Formula  Space group  System  Theory  Remark  Result
C6H16N2O10Te2V2  P-1  holes  r2SCAN + spin-orbit coupling  -  Seebeck coefficient at 900 K (doping 1e+18 per cm³) 728 μV/K; Seebeck coefficient at 900 K (doping 1e+19 per cm³) 530 μV/K; Seebeck coefficient at 900 K (doping 1e+20 per cm³) 331 μV/K; Seebeck coefficient at 900 K (doping 1e+21 per cm³) 132 μV/K
monoclinic silicon pyrophosphate  -  n-type carriers  HSE06 + spin-orbit coupling  -  Seebeck coefficient at 900 K (doping 1e+18 per cm³) -555 μV/K; Seebeck coefficient at 900 K (doping 1e+19 per cm³) -358 μV/K; Seebeck coefficient at 900 K (doping 1e+20 per cm³) -171 μV/K
Ca₁₁Al₁₄O₃₂  C2  holes  HSE06 + spin-orbit coupling  The holes are so heavy that they may hop rather than move in bands, which the calculation assumes  Seebeck coefficient at 900 K (doping 1e+18 per cm³) 785 μV/K; Seebeck coefficient at 900 K (doping 1e+19 per cm³) 587 μV/K; Seebeck coefficient at 900 K (doping 1e+20 per cm³) 389 μV/K; Seebeck coefficient at 900 K (doping 1e+21 per cm³) 197 μV/K
Lu₂WO₆  P2/c  holes  r2SCAN + spin-orbit coupling  The holes are so heavy that they may hop rather than move in bands, which the calculation assumes  Seebeck coefficient at 900 K (doping 1e+18 per cm³) 874 μV/K; Seebeck coefficient at 900 K (doping 1e+19 per cm³) 676 μV/K; Seebeck coefficient at 900 K (doping 1e+20 per cm³) 477 μV/K; Seebeck coefficient at 900 K (doping 1e+21 per cm³) 279 μV/K
Rb₂(OH)Br  P2₁/m  holes  r2SCAN + spin-orbit coupling  The holes are so heavy that they may hop rather than move in bands, which the calculation assumes  Seebeck coefficient at 900 K (doping 1e+18 per cm³) 898 μV/K; Seebeck coefficient at 900 K (doping 1e+19 per cm³) 700 μV/K; Seebeck coefficient at 900 K (doping 1e+20 per cm³) 501 μV/K; Seebeck coefficient at 900 K (doping 1e+21 per cm³) 301 μV/K
NaHF₂ (sodium bifluoride)  I4/mcm  n-type carriers  r2SCAN + spin-orbit coupling  -  Seebeck coefficient at 900 K (doping 1e+18 per cm³) -563 μV/K; Seebeck coefficient at 900 K (doping 1e+19 per cm³) -366 μV/K; Seebeck coefficient at 900 K (doping 1e+20 per cm³) -179 μV/K
Ag2HgSiTe3Se  Cm  electrons  r2SCAN + spin-orbit coupling  The undoped crystal's own electrons and holes change the coefficient by 10 μV/K or more up to 10¹⁸ per cm³ at 600 K and up to 10¹⁹ at 900 K, and the second set's often at heavier doping and lower temperature too. Those values hang on the gap, and on giving electrons and holes the same relaxation time. r2SCAN usually makes a gap too narrow. HSE06 gives these bands a gap of 0.83 eV  Seebeck coefficient at 900 K (doping 1e+18 per cm³) -226 μV/K; Seebeck coefficient at 900 K (doping 1e+19 per cm³) -332 μV/K; Seebeck coefficient at 900 K (doping 1e+20 per cm³) -194 μV/K; Seebeck coefficient at 900 K (doping 1e+21 per cm³) -60 μV/K
NaLa(SO₄)₂ (sodium lanthanum sulfate)  P-1  n-type carriers  r2SCAN + spin-orbit coupling  The electrons are so heavy that they may hop rather than move in bands, which the calculation assumes  Seebeck coefficient at 900 K (doping 1e+18 per cm³) -922 μV/K; Seebeck coefficient at 900 K (doping 1e+19 per cm³) -724 μV/K; Seebeck coefficient at 900 K (doping 1e+20 per cm³) -525 μV/K; Seebeck coefficient at 900 K (doping 1e+21 per cm³) -326 μV/K
Cu₂ZnSiTe₃S  Cm  n-type carriers  r2SCAN + spin-orbit coupling  The undoped crystal's own electrons and holes change the coefficient by 10 μV/K or more up to 10¹⁸ per cm³ at 600 K and up to 10¹⁹ at 900 K, and the second set's often at heavier doping and lower temperature too. Those values hang on the gap, and on giving electrons and holes the same relaxation time. r2SCAN usually makes a gap too narrow. HSE06 gives these bands a gap of 1.02 eV  Seebeck coefficient at 900 K (doping 1e+18 per cm³) -187 μV/K; Seebeck coefficient at 900 K (doping 1e+19 per cm³) -299 μV/K; Seebeck coefficient at 900 K (doping 1e+20 per cm³) -164 μV/K
CoPS (cobalt phosphosulfide)  Pbca  n-type carriers  r2SCAN + spin-orbit coupling  The undoped crystal's own electrons and holes change the coefficient by 10 μV/K or more up to 10¹⁸ per cm³ at 900 K, and the second set's often at heavier doping and lower temperature too. Those values hang on the gap, and on giving electrons and holes the same relaxation time. r2SCAN usually makes a gap too narrow. HSE06 gives these bands a gap of 1.88 eV  Seebeck coefficient at 900 K (doping 1e+18 per cm³) -670 μV/K; Seebeck coefficient at 900 K (doping 1e+19 per cm³) -609 μV/K; Seebeck coefficient at 900 K (doping 1e+20 per cm³) -413 μV/K; Seebeck coefficient at 900 K (doping 1e+21 per cm³) -224 μV/K
ScCuGe  P-62m  holes  HSE06 + spin-orbit coupling  -  Seebeck coefficient at 900 K (doping 1e+18 per cm³) -15 μV/K; Seebeck coefficient at 900 K (doping 1e+19 per cm³) -15 μV/K; Seebeck coefficient at 900 K (doping 1e+20 per cm³) -13 μV/K; Seebeck coefficient at 900 K (doping 1e+21 per cm³) 26 μV/K
Ca₄Nb₂O₉  P2₁/c  n-type carriers  r2SCAN + spin-orbit coupling  -  Seebeck coefficient at 900 K (doping 1e+18 per cm³) -754 μV/K; Seebeck coefficient at 900 K (doping 1e+19 per cm³) -555 μV/K; Seebeck coefficient at 900 K (doping 1e+20 per cm³) -358 μV/K; Seebeck coefficient at 900 K (doping 1e+21 per cm³) -166 μV/K
BiSc₃S₆  P2₁/m  n-type carriers  HSE06 + spin-orbit coupling  -  Seebeck coefficient at 900 K (doping 1e+18 per cm³) -676 μV/K; Seebeck coefficient at 900 K (doping 1e+19 per cm³) -478 μV/K; Seebeck coefficient at 900 K (doping 1e+20 per cm³) -281 μV/K; Seebeck coefficient at 900 K (doping 1e+21 per cm³) -98 μV/K
Sr₃Al₃N₅  P-1  n-type carriers  HSE06 + spin-orbit coupling  -  Seebeck coefficient at 900 K (doping 1e+18 per cm³) -502 μV/K; Seebeck coefficient at 900 K (doping 1e+19 per cm³) -306 μV/K; Seebeck coefficient at 900 K (doping 1e+20 per cm³) -136 μV/K
ordered In₀.₅Al₀.₅Sb  R3m  n-type carriers  HSE06 + spin-orbit coupling  -  Seebeck coefficient at 900 K (doping 1e+18 per cm³) -567 μV/K; Seebeck coefficient at 900 K (doping 1e+19 per cm³) -379 μV/K; Seebeck coefficient at 900 K (doping 1e+20 per cm³) -210 μV/K; Seebeck coefficient at 900 K (doping 1e+21 per cm³) -99 μV/K
cubic aluminum fluoride  -  holes  r2SCAN + spin-orbit coupling  -  Seebeck coefficient at 900 K (doping 1e+18 per cm³) 895 μV/K; Seebeck coefficient at 900 K (doping 1e+19 per cm³) 697 μV/K; Seebeck coefficient at 900 K (doping 1e+20 per cm³) 499 μV/K; Seebeck coefficient at 900 K (doping 1e+21 per cm³) 301 μV/K
YIn(PO₄)₂  I-4m2  n-type carriers  HSE06 + spin-orbit coupling  -  Seebeck coefficient at 900 K (doping 1e+18 per cm³) -560 μV/K; Seebeck coefficient at 900 K (doping 1e+19 per cm³) -364 μV/K; Seebeck coefficient at 900 K (doping 1e+20 per cm³) -179 μV/K; Seebeck coefficient at 900 K (doping 1e+21 per cm³) -65 μV/K
BaGaAlS₄  P4/nbm  n-type carriers  HSE06 + spin-orbit coupling  -  Seebeck coefficient at 900 K (doping 1e+18 per cm³) -525 μV/K; Seebeck coefficient at 900 K (doping 1e+19 per cm³) -329 μV/K; Seebeck coefficient at 900 K (doping 1e+20 per cm³) -154 μV/K
TlBS₃  P2₁/c  holes  r2SCAN + spin-orbit coupling  -  Seebeck coefficient at 900 K (doping 1e+18 per cm³) 707 μV/K; Seebeck coefficient at 900 K (doping 1e+19 per cm³) 509 μV/K; Seebeck coefficient at 900 K (doping 1e+20 per cm³) 313 μV/K; Seebeck coefficient at 900 K (doping 1e+21 per cm³) 135 μV/K
WMoS4  P-6m2  holes  HSE06 + spin-orbit coupling  -  Seebeck coefficient at 900 K (doping 1e+18 per cm³) 588 μV/K; Seebeck coefficient at 900 K (doping 1e+19 per cm³) 392 μV/K; Seebeck coefficient at 900 K (doping 1e+20 per cm³) 204 μV/K; Seebeck coefficient at 900 K (doping 1e+21 per cm³) 83 μV/K
Ca₂PtO₄  Pbam  holes  r2SCAN + spin-orbit coupling  The undoped crystal's own electrons and holes change the coefficient by 10 μV/K or more up to 10¹⁸ per cm³ at 900 K, and the second set's often at heavier doping and lower temperature too. Those values hang on the gap, and on giving electrons and holes the same relaxation time. r2SCAN usually makes a gap too narrow. HSE06 gives these bands a gap of 2.85 eV  Seebeck coefficient at 900 K (doping 1e+18 per cm³) 760 μV/K; Seebeck coefficient at 900 K (doping 1e+19 per cm³) 586 μV/K; Seebeck coefficient at 900 K (doping 1e+20 per cm³) 388 μV/K; Seebeck coefficient at 900 K (doping 1e+21 per cm³) 193 μV/K
K₂PtBr₄ (potassium tetrabromoplatinate(II))  P4/mmm  n-type carriers  r2SCAN + spin-orbit coupling  -  Seebeck coefficient at 900 K (doping 1e+18 per cm³) -657 μV/K; Seebeck coefficient at 900 K (doping 1e+19 per cm³) -460 μV/K; Seebeck coefficient at 900 K (doping 1e+20 per cm³) -266 μV/K; Seebeck coefficient at 900 K (doping 1e+21 per cm³) -92 μV/K
costibite cobalt antimony sulfide  -  holes  HSE06 + spin-orbit coupling  -  Seebeck coefficient at 900 K (doping 1e+18 per cm³) 178 μV/K; Seebeck coefficient at 900 K (doping 1e+19 per cm³) 352 μV/K; Seebeck coefficient at 900 K (doping 1e+20 per cm³) 227 μV/K; Seebeck coefficient at 900 K (doping 1e+21 per cm³) 75 μV/K
Na₂AgAs  Cmcm  n-type carriers  HSE06 + spin-orbit coupling  -  Seebeck coefficient at 900 K (doping 1e+18 per cm³) -598 μV/K; Seebeck coefficient at 900 K (doping 1e+19 per cm³) -403 μV/K; Seebeck coefficient at 900 K (doping 1e+20 per cm³) -218 μV/K; Seebeck coefficient at 900 K (doping 1e+21 per cm³) -86 μV/K